First-principles data

amorphous Ga15Ge24S8.5Se52.5
functional: hybrid DFT (HSE06)
remark: a learned potential made the glass
calculated gap without tail states: 2.20 eV

lutetium carbodiimide (Lu2(CN2)3) (No. 155)
functional: DFT (r2SCAN)
remark: signs depend on the cell's orientation
electrons' part of the Pockels coefficient (r11): -1.78 pm/V
electrons' part of the Pockels coefficient (r41): 0.00 pm/V